{"compound": "Ba3(PO4)2", "space_group": "R-3m, #166", "system": "fluorine substitutional on oxygen (F(O)), growth environment most conducive to this defect, lattice site 6c (0, 0, 0.33)", "method": "r²SCAN with HSE06 band edges", "formation energy (E_F = E_g/2) [eV]": 0.95}